At the PET-MAD-S 1.6 (machine-learned potential) level, Y4H11F (space group Cm) shows an arithmetic mean of the Voigt and Reuss shear moduli of 50.17 GPa, a polycrystalline Young's modulus (Hill) of 123.9 GPa, a Poisson's ratio ν_H in the Hill approximation of 0.235, a longitudinal sound speed in the polycrystalline material of 5.983 km/s, a transverse sound velocity v_t of the polycrystalline aggregate of 3.520 km/s and a Debye temperature (elastic) of 541.2 K.
At the SevenNet-l3i5 (machine-learned potential) level, Sn2Cd3STe4 (space group C2/m) shows an arithmetic mean of the Voigt and Reuss shear moduli of 16.80 GPa, a polycrystalline Young's modulus (Hill) of 40.74 GPa, a Poisson's ratio ν_H in the Hill approximation of 0.213, a longitudinal sound speed in the polycrystalline material of 2.688 km/s, a transverse sound velocity v_t of the polycrystalline aggregate of 1.624 km/s and a Debye temperature (elastic) of 173.7 K.
According to PBEsol, ordered Cd0.6Hg0.4S (space group Imm2) has an arithmetic mean of the Voigt and Reuss shear moduli of 16.85 GPa, a polycrystalline Young's modulus (Hill) of 46.28 GPa, a Poisson's ratio ν_H in the Hill approximation of 0.373, a longitudinal sound speed in the polycrystalline material of 3.746 km/s and a transverse sound velocity v_t of the polycrystalline aggregate of 1.683 km/s.
According to PET-MAD-S 1.6+D3(BJ) (machine-learned potential), ordered In0.5Al0.5Cl3 (space group C2) has an arithmetic mean of the Voigt and Reuss shear moduli of 11.63 GPa, a polycrystalline Young's modulus (Hill) of 29.31 GPa and a Poisson's ratio ν_H in the Hill approximation of 0.260.
According to PET-MAD-S 1.6+D3(BJ) (machine-learned potential), Fr2CsK3Cl6 (space group C2/m) has an arithmetic mean of the Voigt and Reuss shear moduli of 8.05 GPa, a polycrystalline Young's modulus (Hill) of 20.81 GPa, a Poisson's ratio ν_H in the Hill approximation of 0.293, a longitudinal sound speed in the polycrystalline material of 2.837 km/s, a transverse sound velocity v_t of the polycrystalline aggregate of 1.535 km/s and a Debye temperature (elastic) of 153.3 K.
According to MACE-MPA-0 (machine-learned potential), LaYPdZn (space group Amm2) has an arithmetic mean of the Voigt and Reuss shear moduli of 18.67 GPa, a polycrystalline Young's modulus (Hill) of 50.40 GPa, a Poisson's ratio ν_H in the Hill approximation of 0.350, a longitudinal sound speed in the polycrystalline material of 3.490 km/s, a transverse sound velocity v_t of the polycrystalline aggregate of 1.676 km/s and a Debye temperature (elastic) of 192.0 K.
At the MACE-MPA-0 (machine-learned potential) level, MnPd5Sb (space group P4/mmm) shows an arithmetic mean of the Voigt and Reuss shear moduli of 49.74 GPa, a polycrystalline Young's modulus (Hill) of 132.3 GPa, a C11 of 171.2 GPa, a C12 of 95.56 GPa, a C13 of 114.3 GPa and a C33 of 177.9 GPa.
At the PET-MAD-S 1.6 (machine-learned potential) level, Au4In3GaO8 (space group P-3m1) shows an arithmetic mean of the Voigt and Reuss shear moduli of 34.04 GPa, a polycrystalline Young's modulus (Hill) of 94.70 GPa, a C11 of 182.1 GPa, a C12 of 95.24 GPa, a C13 of 116.0 GPa and a C33 of 357.6 GPa.
At the rVV10 level, Cu2TiCl6 (space group R3) shows an arithmetic mean of the Voigt and Reuss shear moduli of 8.20 GPa, a polycrystalline Young's modulus (Hill) of 21.78 GPa, a C11 of 40.93 GPa, a C12 of 20.29 GPa and a C13 of 9.25 GPa.
According to PET-OMat-S (machine-learned potential), AgZnTe2 (space group I-42d) has an arithmetic mean of the Voigt and Reuss shear moduli of 3.94 GPa, a polycrystalline Young's modulus (Hill) of 11.44 GPa, a C11 of 45.89 GPa, a C12 of 43.26 GPa, a C13 of 36.16 GPa and a C33 of 43.98 GPa.
According to MACE-MPA-0 (machine-learned potential), Ti2V2Au (space group I4/mmm) has an arithmetic mean of the Voigt and Reuss shear moduli of 31.37 GPa, a polycrystalline Young's modulus (Hill) of 86.35 GPa, a C11 of 162.8 GPa, a C12 of 68.78 GPa, a C13 of 108.0 GPa and a C33 of 166.7 GPa.
According to PET-OMat-S (machine-learned potential), LiCr2IO6 (space group R3) has an arithmetic mean of the Voigt and Reuss shear moduli of 57.23 GPa, a polycrystalline Young's modulus (Hill) of 146.4 GPa, a C11 of 208.7 GPa, a C12 of 96.11 GPa, a C13 of 67.26 GPa and a C33 of 142.7 GPa.
At the Stillinger-Weber (force field) level, Cd2ZnSe3 (space group P3m1) shows an arithmetic mean of the Voigt and Reuss shear moduli of 30.05 GPa, a polycrystalline Young's modulus (Hill) of 76.86 GPa, a C11 of 107.9 GPa, a C12 of 39.73 GPa, a C13 of 32.82 GPa and a C33 of 96.35 GPa.
As measured, YVO4 (I41/amd) has a Young's modulus of 133 GPa and a Poisson's ratio of 0.33 (single crystal, Nd-doped). According to r2SCAN, YVO4 (space group P4/nbm) has an arithmetic mean of the Voigt and Reuss shear moduli of 63.70 GPa, a polycrystalline Young's modulus (Hill) of 167.8 GPa, an energy difference ΔE with respect to the I41/amd phase of 74.90 meV per atom, a Poisson's ratio ν_H in the Hill approximation of 0.317 and a longitudinal sound speed in the polycrystalline material of 7.021 km/s.
According to PET-OMat-S (machine-learned potential), Ba2CoCuN (space group P4/mmm) has an arithmetic mean of the Voigt and Reuss shear moduli of 26.27 GPa, a polycrystalline Young's modulus (Hill) of 68.26 GPa, a C11 of 98.26 GPa, a C12 of 23.94 GPa, a C13 of 17.73 GPa and a C33 of 222.4 GPa.
According to PET-OMat-S (machine-learned potential), LaNiGe (space group P63/mmc) has an arithmetic mean of the Voigt and Reuss shear moduli of 23.94 GPa, a polycrystalline Young's modulus (Hill) of 65.49 GPa, a C11 of 124.6 GPa, a C12 of 91.12 GPa, a C13 of 55.99 GPa and a C33 of 103.8 GPa.
According to PET-OMat-S+D3(BJ) (machine-learned potential), Ca3As2 (space group P63/mmc) has an arithmetic mean of the Voigt and Reuss shear moduli of 16.28 GPa, a polycrystalline Young's modulus (Hill) of 42.68 GPa, a C11 of 63.19 GPa, a C12 of 36.71 GPa, a C13 of 21.37 GPa and a C33 of 56.93 GPa.
According to SevenNet-l3i5 (machine-learned potential), Hf3TaP4 (space group P3m1) has an arithmetic mean of the Voigt and Reuss shear moduli of 64.30 GPa, a polycrystalline Young's modulus (Hill) of 168.9 GPa, a C11 of 205.4 GPa, a C12 of 101.4 GPa, a C13 of 132.5 GPa and a C33 of 229.6 GPa.
According to PET-OMAD-S (machine-learned potential), Ga3Al2P3As2 (space group R3m) has an arithmetic mean of the Voigt and Reuss shear moduli of 41.18 GPa, a polycrystalline Young's modulus (Hill) of 104.3 GPa, a C11 of 137.5 GPa, a C12 of 47.49 GPa, a C13 of 37.85 GPa and a C33 of 146.9 GPa.
At the PBEsol level, Fr2NaTlCl6 (space group Fm-3m) shows an arithmetic mean of the Voigt and Reuss shear moduli of 10.95 GPa, a polycrystalline Young's modulus (Hill) of 27.87 GPa, a C11 of 39.63 GPa, a C12 of 10.84 GPa and a C44 of 9.10 GPa.
According to PET-OMat-S (machine-learned potential), SnPbSi2 (space group R3m) has an arithmetic mean of the Voigt and Reuss shear moduli of 12.92 GPa, a polycrystalline Young's modulus (Hill) of 35.23 GPa, a C11 of 61.56 GPa, a C12 of 27.81 GPa, a C13 of 37.55 GPa and a C33 of 59.31 GPa.
At the PET-OMat-S (machine-learned potential) level, Ni2CuAg5 (space group P2/m) shows an arithmetic mean of the Voigt and Reuss shear moduli of 34.48 GPa, a polycrystalline Young's modulus (Hill) of 93.72 GPa, a highest phonon frequency at q = 0 for the cell used in the calculation of 229.0 cm⁻¹, an E_mix (ref. NiCu3 and NiAg3, both R-3m) of 52.45 meV per atom, a Poisson's ratio ν_H in the Hill approximation of 0.359 and a longitudinal sound speed in the polycrystalline material of 4.003 km/s.
At the PBEsol level, BeInAlTe2Se2 (space group C2) shows an arithmetic mean of the Voigt and Reuss shear moduli of 22.36 GPa, a polycrystalline Young's modulus (Hill) of 56.54 GPa, a highest phonon frequency at q = 0 for the cell used in the calculation of 479.5 cm⁻¹, an E_mix (ref. BeInAlSe4 and BeInAlTe4, both I-4) of 12.43 meV per atom, a Poisson's ratio ν_H in the Hill approximation of 0.264 and a longitudinal sound speed in the polycrystalline material of 3.736 km/s.
At the PET-MAD-S 1.6+D3(BJ) (machine-learned potential) level, RbBrF (space group I4/mmm) shows an arithmetic mean of the Voigt and Reuss shear moduli of 10.03 GPa, a polycrystalline Young's modulus (Hill) of 26.47 GPa, a C11 of 36.87 GPa, a C12 of 16.51 GPa, a C13 of 11.98 GPa and a C33 of 72.08 GPa.